Calculated properties

Calculations on cubic ordered Hf0.75Ti0.25N (No. 221) with r2SCAN meta-GGA yield a heat capacity at constant pressure at 300 K of 40.4 J/(mol K), a specific heat at 300 K of 0.253 J/(g K) and an electrons part of heat capacity of 0.4 J/(mol K). With PBEsol+DMFT, we obtain for orthorhombic RuCo2GeSi2 (No. 38) (uniaxially strained by -1% along [001]) an electronic heat capacity coefficient γ of 19.632 mJ/(mol K²). Calculations on orthorhombic Ga2TaSbO8 (No. 65) with r2SCAN meta-GGA yield a vibrational entropy (50 K) of 11 J/(mol K), a vibrational entropy (100 K) of 46 J/(mol K), a vibrational entropy (200 K) of 131 J/(mol K), a vibrational entropy (298 K) of 209 J/(mol K), a vibrational entropy (600 K) of 385 J/(mol K) and a vibrational entropy (1000 K) of 529 J/(mol K). Calculations on K2SO4 (Pnma) with r2SCAN meta-GGA yield an isochoric heat capacity (50 K) of 42.0 J/(mol K), an isochoric heat capacity (100 K) of 79.1 J/(mol K), an isochoric heat capacity (200 K) of 107.8 J/(mol K), an isochoric heat capacity (298 K) of 126.0 J/(mol K), an isochoric heat capacity (600 K) of 154.7 J/(mol K) and an isochoric heat capacity (1000 K) of 165.9 J/(mol K). Measurements on it find a heat capacity of 31.1 cal/(mol K) (II, 298 K). With r2SCAN meta-GGA, we obtain for orthorhombic MgIn4Ga (No. 47) a cohesive energy of 2.38 eV/atom, a states at Fermi level of 0.38 per eV per atom, an unenhanced Sommerfeld coefficient of 5.28 mJ/(mol K²) and a density of 6.39 g/cm³. With r2SCAN meta-GGA, we obtain for orthorhombic RuAuAl2 (No. 65) an energy above hull of 94 meV/atom, a cohesive energy of 4.76 eV/atom, a states at Fermi level of 0.32 per eV per atom, an unenhanced Sommerfeld coefficient of 3.00 mJ/(mol K²), a density of 10.15 g/cm³ and a formation energy with spin-orbit coupling of -0.553 eV/atom. With r2SCAN meta-GGA, we obtain for tetragonal Sr2PdAlO6 (No. 87) an energy above hull of 65 meV/atom, a cohesive energy of 5.06 eV/atom, a states at Fermi level of 0.48 per eV per atom, an unenhanced Sommerfeld coefficient of 11.4 mJ/(mol K²) and a density of 5.85 g/cm³. Calculations on orthorhombic TaPt (No. 51) with r2SCAN meta-GGA yield a lowest optical phonon at the zone centre (negative if imaginary) of 56.22 cm⁻¹, a mean linear thermal expansion coefficient at 300 K of 7.798 10⁻⁶/K, a mean Grüneisen parameter at 300 K of 2.458, a heat capacity at constant pressure at 300 K of 50.16 J/(mol K) and an entropy at 298.15 K of 78.44 J/(mol K). Calculations on rocksalt calcium polonide (CaPo) with r2SCAN, harmonic yield a ratio of the lowest phonon gap's upper edge to its lower (1 if there is no gap) by r2SCAN of 1.55, a zero-point energy by r2SCAN of 19.7 meV per atom and a vibrational entropy at 298 K by r2SCAN of 90.4 J/(mol K). Calculations on triclinic LiMnO(AsO4) (No. 2) with r2SCAN+U yield an isochoric heat capacity (50 K) of 12.0 J/(mol K), an isochoric heat capacity (100 K) of 47.2 J/(mol K), an isochoric heat capacity (200 K) of 107.2 J/(mol K), an isochoric heat capacity (298 K) of 140.8 J/(mol K), an isochoric heat capacity (600 K) of 180.0 J/(mol K) and an isochoric heat capacity (1000 K) of 192.0 J/(mol K). With r2SCAN, quasi-harmonic to first order, at constant pressure, with the electrons' part, if any, we obtain for tetragonal Be2SiO4 (beryllium silicate) (No. 82) a heat capacity at constant pressure at 300 K by r2SCAN of 95.2 J/(mol K). Measurements on Be2SiO4 (phenakite, R-3) find a heat capacity of 95.8 J/(mol K) (298 K). Calculations on rhombohedral trinickel diselenide (Ni3Se2) (No. 155) with r2SCAN meta-GGA yield an energy above hull of 0.0 meV/atom, a cohesive energy of 4.09 eV/atom, a states at Fermi level of 0.43 per eV per atom, an unenhanced Sommerfeld coefficient of 5.15 mJ/(mol K²) and a density of 7.46 g/cm³. Experiment gives it a density of 7.2 g/cm³ (rhombohedral, pycnometer). With r2SCAN meta-GGA, we obtain for PdAu3Al2 (C2/m) an energy above hull of 77 meV/atom, a cohesive energy of 3.99 eV/atom, a states at Fermi level of 0.27 per eV per atom, an unenhanced Sommerfeld coefficient of 3.90 mJ/(mol K²), a density of 12.86 g/cm³ and a formation energy with spin-orbit coupling of -0.408 eV/atom. With r2SCAN+rVV10, we obtain for hexagonal LiBaP (No. 194) a vibrational entropy (50 K) of 12.6 J/(mol K), a vibrational entropy (100 K) of 34.2 J/(mol K), a vibrational entropy (200 K) of 70.8 J/(mol K), a vibrational entropy (298 K) of 96.9 J/(mol K), a vibrational entropy (600 K) of 146.4 J/(mol K) and a vibrational entropy (1000 K) of 184.2 J/(mol K). With PBEsol+DMFT, we obtain for tetragonal RuTiAl (No. 107) (applied [110]–[001] shear of +2.25%) an electronic heat capacity coefficient γ of 17.577 mJ/(mol K²). With PBEsol+DMFT, we obtain for hexagonal MnAl6Ge2 (No. 189) an electronic heat capacity coefficient γ of 15.606 mJ/(mol K²). With PBEsol+DMFT, we obtain for orthorhombic Y2MnFe3Al4C2 (No. 69) an electronic heat capacity coefficient γ of 24.68 mJ/(mol K²). With r2SCAN meta-GGA, we obtain for orthorhombic BaTe2O6 (No. 63) an isochoric heat capacity (50 K) of 41.4 J/(mol K), an isochoric heat capacity (100 K) of 83.7 J/(mol K), an isochoric heat capacity (200 K) of 141.3 J/(mol K), an isochoric heat capacity (298 K) of 173.7 J/(mol K), an isochoric heat capacity (600 K) of 207.9 J/(mol K) and an isochoric heat capacity (1000 K) of 218.7 J/(mol K). With PET-MAD, harmonic, at constant volume, on a structure that the potential relaxed and DFT didn't, we obtain for orthorhombic Sr2TaP2 (No. 59) a harmonic heat capacity at 298 K by a learned potential of 117.0 J/(mol K). With r2SCAN meta-GGA, we obtain for tetragonal SrAg2F8 (No. 97) an isochoric heat capacity (50 K) of 68 J/(mol K), an isochoric heat capacity (100 K) of 134 J/(mol K), an isochoric heat capacity (200 K) of 202 J/(mol K), an isochoric heat capacity (298 K) of 233 J/(mol K), an isochoric heat capacity (600 K) of 262 J/(mol K) and an isochoric heat capacity (1000 K) of 270 J/(mol K). With DFT (PBEsol), we obtain for PtCoO2 delafossite a lowest optical phonon at the zone centre (negative if imaginary) of 160.9 cm⁻¹, a mean linear thermal expansion coefficient at 300 K of 5.481 10⁻⁶/K, a thermal expansion coefficient across the c axis at 300 K of 6.239 10⁻⁶/K, a thermal expansion coefficient along the c axis at 300 K of 3.965 10⁻⁶/K, a mean Grüneisen parameter at 300 K of 1.462 and a heat capacity at constant pressure at 300 K of 71.56 J/(mol K). Calculations on triclinic Zr4Ni (No. 2) with r2SCAN meta-GGA yield an energy above hull of 48 meV/atom, a cohesive energy of 5.62 eV/atom, a states at Fermi level of 1.01 per eV per atom, an unenhanced Sommerfeld coefficient of 11.90 mJ/(mol K²) and a density of 6.85 g/cm³. Calculations on cubic FeRuIrAl (No. 216) with r2SCAN meta-GGA yield an energy above hull of 8 meV/atom, a cohesive energy of 5.97 eV/atom, a states at Fermi level of 0.42 per eV per atom, an unenhanced Sommerfeld coefficient of 3.92 mJ/(mol K²), a density of 11.73 g/cm³ and a formation energy with spin-orbit coupling of -0.548 eV/atom. Calculations on RhPtIn4 (P4/mmm) with r2SCAN meta-GGA yield an energy above hull of 22 meV/atom, a cohesive energy of 3.95 eV/atom, a states at Fermi level of 0.41 per eV per atom, an unenhanced Sommerfeld coefficient of 5.82 mJ/(mol K²), a density of 9.76 g/cm³ and a formation energy with spin-orbit coupling of -0.491 eV/atom.